Formula & Symmetry & Case & Theory & Remark & Result \\
\hline
B3GaN3P & P3m1, no. 156 & - & PET-OMAD-S (machine-learned potential) & - & mean atomic volume 8.6 Å³ per atom \\
Al5GaInP7 & R3m, no. 160 & (0001) biaxial strain, ε = +1% & r2SCAN+rVV10 & - & average electron effective mass 0.34 m0 \\
Mg2Rh3Te (0001) surface & P-3m1, no. 164 & Mg-terminated, with Rh beneath & DFT (r2SCAN) & - & vacuum work function 3.51 eV \\
Mg5Pt3 & C2/m, no. 12 & neutral vacancy on the Pt sublattice & DFT (r2SCAN) & - & vacancy-induced Δμ_tot 0.00 μ_B \\
BaMg4Ag & Pmma & - & DFT (r2SCAN) & - & L* (CIELAB colour) 86; CIE 1976 a* coordinate 0.00; CIE 1976 b* coordinate 0.00; chroma (C*ab) 0.00 \\
tetragonal rutile O2Sn & - & (100) biaxial strain, ε = +3% & DFT (LDA) & - & energy relative to the unstrained structure 17.34 meV/atom; mean in-plane normal stress in the tension-positive convention 7.881 GPa \\
In3Nb12Ta & Pmmm, no. 47 & - & DFT (r2SCAN) & - & L* (CIELAB colour) 81; CIE 1976 a* coordinate 0.00; CIE 1976 b* coordinate 3; chroma (C*ab) 3 \\
InMg2Pd5Si2 & P4/mbm, no. 127 & - & DFT (r2SCAN) & - & abs(CQ) for In 22.1 MHz; highest ν_NQR(In) 3.68 MHz; main component Vzz of the EFG tensor at Si -1.66 ×10²¹ V/m²; (Vxx − Vyy)/Vzz at the Si site 0.22 \\
MgBeTe2 & I-42d & - & r2SCAN and r2SCAN+rVV10 & - & ωLO,max 453 cm^-1 \\
Ba6Br2I3Rh & C2/m, no. 12 & - & r2SCAN+rVV10 & - & largest sphere-integrated spin magnetisation 0.24 μ_B \\
BNiRh2Y & P4/mmm, no. 123 & - & DFT (PBEsol) & - & second-order elastic constant C33 325.6 GPa; second-order elastic constant C44 64.90 GPa; unscreened plasma energy averaged over polarisation directions 1.978 eV; free-carrier plasma energy in the ab plane 2.176 eV; Drude ħω_p (c-axis component) 1.505 eV; product of resistivity and electron mean free path, averaged over directions 81.17 10⁻¹⁶ Ω m² \\
Ni9ZnSi2 & P4/mmm & - & DFT (r2SCAN) & - & shear modulus 108 GPa; E 278 GPa; ν 0.29; calculated density 8.47 g/cm^3; bulk modulus 222 GPa; elastic anisotropy index Aᵁ 0.61 \\
PS2Zr2 & R-3m, no. 166 & - & r2SCAN+rVV10 & - & free-carrier plasma energy without interband screening 3.55 eV; minimum unscreened plasma energy over polarizations 1.17 eV; energy of the lowest plasmon mode 8.31 eV; onset of interband transitions 0.68 eV; Q_LSP (−ε′/ε″) at 633 nm 0.02; absorptance averaged over the solar spectrum in the opaque limit 59 % \\
Br3OPa & C2/m, no. 12 & CB electrons & r2SCAN + SOC & The electrons are so heavy that they may hop rather than move in bands, which the calculation assumes & (S²σ/τ)_max at T = 300 K 4.1 ×10¹⁰ W/(m K² s); (S²σ/τ)_max at T = 600 K 5.6 ×10¹⁰ W/(m K² s); (S²σ/τ)_max at T = 900 K 6.3 ×10¹⁰ W/(m K² s) \\
Ca5TaN5 & Pbcm & - & DFT (r2SCAN) & - & VB1–VB2 splitting 0.00 eV \\
CuInSeS & Cc & Mg on In's site & hybrid DFT (HSE06) & - & (−/0) charge transition level above the VBM 0.05 eV; (−/0) charge transition level below the CBM 0.95 eV \\
Br2F2HgK2 & I4/mmm, no. 139 & - & r2SCAN + SOC & - & SOC-corrected r2SCAN band gap 2.41 eV \\
La4PdZn & P4/mcc & - & DFT (r2SCAN) & - & avg. Bader charge (La) 0.69 e; avg. Bader charge (Pd) -1.49 e; avg. Bader charge (Zn) -1.26 e \\
CsCl-type HoHg(100) grown on spinel Co3O4(100) & - & - & r2SCAN+rVV10 & - & shortest interatomic distance across the interface 2.08 angstrom; dipole-induced potential shift at the interface -1.85 eV \\
AlGa2Ir3 & P4/mmm, no. 123 & - & SevenNet-0 (machine-learned potential) & - & mean atomic volume 14.2 Å³ per atom \\
CsInSb & C2/m, no. 12 & - & hybrid DFT (HSE06) & - & computed smallest direct gap 0.80 eV; computed band gap in the presence of spin-orbit coupling 0.49 eV; computed min. direct gap (incl. SOC) 0.72 eV \\
SrYCuSe2S & Cmcm & at 300 K & DFT (r2SCAN) & - & κ-weighted median phonon group velocity for transport along the most conductive direction 1.7 km/s; median heat-carrier lifetime in the most thermally conductive direction 7.4 ps \\
Yb2ZnSe4 & Fd-3m & - & DFT (r2SCAN) & - & largest atomic magnetic moment 0.64 μ_B; Js 0.00 T; FM stabilisation energy against the most favourable competing order -18 meV per magnetic atom \\
TiAl2 & Cmmm & Co substituting for Al (site 3 of 3), 1 in 24 & r2SCAN+rVV10 & - & DOS within ~0.4 eV of EF 0.519 states/eV per atom \\
CsF6W & C2/c, no. 15 & - & r2SCAN+U & - & Js 0.077 T \\
CeOPRe & P4/nmm, no. 129 & - & DFT (r2SCAN) & - & μ_Ce 0.61 μ_B; μ_Re -0.04 μ_B \\
PdSeTe & P3m1, no. 156 & - & r2SCAN+rVV10 & - & mean atomic volume 22.0 Å³ per atom \\
NbS4Ti & P2/m, no. 10 & - & r2SCAN+rVV10 & - & main component Vzz of the EFG tensor at Ti -2.95 ×10²¹ V/m²; (Vxx − Vyy)/Vzz at the Ti site 0.24; abs(CQ) for Ti 17.6 MHz; highest ν_NQR(Ti) 3.75 MHz; main component Vzz of the EFG tensor at Nb -5.75 ×10²¹ V/m²; (Vxx − Vyy)/Vzz at the Nb site 0.18 \\
Ru2Co4Ag & R3m & - & DFT (PBEsol) & - & mean atomic volume 12.3 Å³ per atom \\
C4H7ON & P-1, no. 2 & - & r2SCAN+rVV10 & - & F_vib including zero-point energy at 50 K 236 meV/atom; F_vib including zero-point energy at 100 K 234 meV/atom; F_vib including zero-point energy at 200 K 230 meV/atom; F_vib including zero-point energy at 298 K 222 meV/atom; F_vib including zero-point energy at 600 K 182 meV/atom; F_vib including zero-point energy at 1000 K 96 meV/atom \\
Fe3W & Pm-3m, no. 221 & - & DFT (r2SCAN) & - & DOS within ~0.2 eV of EF 0.555 states/eV per atom; average electron speed at the Fermi level 3.515 10⁵ m/s; near-EF spin polarization -78.94 %; maximum spin magnetic moment on a single atom 1.685 μ_B \\
AlSe5Sr2Tb & Cmc2_1, no. 36 & - & r2SCAN+rVV10 & - & nearest-neighbour Al–Se distance 2.33 angstrom; nearest-neighbour Tb–Se distance 2.76 angstrom; nearest-neighbour Sr–Se distance 3.09 angstrom \\